## K₈Zn₄Ge₄O₁₅(O₂) (P2₁)
r2SCAN results
hole polaron level above the VBM: 2.86 eV
hole self-trapping energy: 1.39 eV